Computed values

* TiIrZnAl (F-43m): PBEsol lowest optical phonon at the zone centre (negative if imaginary) 123.1 cm⁻¹
* NiPt3O6 (Cmmm): r2SCAN+U theoretical least direct gap 0.52 eV, theoretical band gap with spin-orbit coupling 0.40 eV
* MgGa (P42/mnm): r2SCAN net moment 0.00 μB per atom
* Ti3TaN (Pm-3m), V_Ta^{0}, simulation box of 40 atoms: optB86b-vdW density of states within about 0.4 eV of the Fermi level 0.775 states/eV per atom
* ZrNiGe (Pnma), holes: r2SCAN+SOC (remark: The undoped crystal's own electrons and holes change the coefficient by 10 μV/K or more up to 10²¹ per cm³ at 300 K, up to 10²¹ at 600 K and up to 10²¹ at 900 K, and the second set's often at heavier doping and lower temperature too. Those values, of which some even have their sign reversed, hang on the overlap, and on giving electrons and holes the same relaxation time. HSE06 gives these bands no gap) Seebeck coefficient at 300 K (doping 1e+18 per cm³) -42 μV/K, Seebeck coefficient at 300 K (doping 1e+19 per cm³) -41 μV/K, Seebeck coefficient at 300 K (doping 1e+20 per cm³) -35 μV/K, Seebeck coefficient at 300 K (doping 1e+21 per cm³) 29 μV/K
* Ca2PbSnCl8 (P2/m): r2SCAN+SOC r2SCAN gap with the coupling 3.00 eV
* RbInSn3Ge2 (Cmc21), temperature: 300: Boltzmann equation in PET-MAD, on a structure that the potential relaxed and DFT didn't (remark: without scattering by electrons) lattice thermal conductivity along b at 300 K by the Boltzmann equation in a learned potential 3.52 W/(m K), lattice thermal conductivity along c at 300 K by the Boltzmann equation in a learned potential 2.26 W/(m K)
* MgTaZn2 (P4/mmm): r2SCAN wavelength (dip in reflectance) 580 nm, reflectance (dip in reflectance) 49 %